Calculated properties

Ca-Zn-In compound Ca$_{2}$Zn$_{3}$In in Cm, (010) surface, slab thickness = 6.8 Å / r²SCAN+D3(BJ)-ATM / γ$_{surf}$ 1.08 J m-2
Au-Ga compound Au$_{3}$Ga in Immm / PBEsol / unit-cell parameter a 3.640 angstrom / c 8.864 angstrom / crystal density 16.17 g/cm^3 / average nearest-neighbor distance 2.718 angstrom / shortest Au nearest-neighbor distance 2.697 angstrom
film of FeB(210) (Pnma) on Al(100) (Fm$\bar{3}$m) / r²SCAN+rVV10 / interfacial work of separation 2.96 J m-2 / minimum distance across the interface d$_{min}$ 2.14 angstrom / contact potential difference Φ(FeB) − Φ(Al) 0.839 eV
Y2Si3O3N4 in P-421m, temperature: 300 / Boltzmann equation in PET-MAD, on a structure that the potential relaxed and DFT didn't / mean phonon thermal conductivity κ$_{ph}$ at 300 K from the Peierls-Boltzmann equation with a learned interatomic potential 3.79 W m-1 K-1 / lattice thermal conductivity along the most conductive direction at 300 K from the Boltzmann transport equation with a machine-learned potential 4.15 W m-1 K-1 / Boltzmann-transport lattice thermal conductivity κ$_{l}$ along the poorest-conducting direction at 300 K from a machine-learned force field 3.06 W m-1 K-1 / lattice thermal conductivity anisotropy ratio κ$_{max}$/κ$_{min}$ at 300 K (BTE, machine-learned potential) 1.36 / Tr(κ$_{L}$)/3 of the isotope-pure crystal at 300 K from the phonon Boltzmann equation with an ML interatomic potential 3.80 W m-1 K-1 / avg. phonon linewidth/frequency (300 K, BTE, ML potential) 2.59 %
Ba$_{3}$P$_{6}$O$_{6}$N$_{8}$ in P$\bar{3}$, F at the O position / HSE06 (remark: further charges may be stable) / (-/+) level relative to the valence band maximum 2.89 eV / (-/+) level's depth below the conduction band minimum 3.13 eV
calcium zinc germanide (Ca$_{3}$Zn$_{2}$Ge$_{4}$) in C2/m / r2SCAN / V/N 21.2 Å^3/atom
Ru-Co-Cu compound RuCoCu$_{2}$ in P4/mmm, (110) surface, slab thickness = 5.3 Å / HSE06 / magnetic moment per atom 0.90 μB/atom
Sn$_{2}$Te$_{2}$Se in R$\bar{3}$m / r²SCAN+rVV10 / mean imaginary dielectric constant ε₂ due to interband transitions at wavelengths of 800 to 2500 nm 18
SrGeSe$_{2}$ in Pmc2$_{1}$ / r²SCAN+rVV10 / crystal density 5.12 g/cm^3 / energy above the convex hull of competing phases 42 meV/atom / atomisation energy per atom 4.15 eV atom⁻¹
Y-Ni-Sn compound YNiSn$_{2}$ in Immm / r2SCAN / Y 4d partial density of states at the Fermi level per eV per Y atom 0.59 / Ni 3d partial density of states at the Fermi level per eV per Ni atom 0.37 / Sn 5s partial density of states at the Fermi level per eV per Sn atom 0.038 / Sn 5p partial density of states at the Fermi level per eV per Sn atom 0.23
GdTc2P2 in I4/mmm / r2SCAN / per-atom electron population of the occupied P(3p) states 3.4 / phosphorus 3p band centre (filled states only, Fermi level at zero) -4.89 eV
LB4 (Li$_{2}$B$_{4}$O$_{7}$) in I4$_{1}$cd, r²SCAN-relaxed geometry / RPA / ΔH$_{f}$ -2.63 eV atom⁻¹; vs expt.: formation enthalpy = -3363.9 kJ/mol, or -2.6819 eV/atom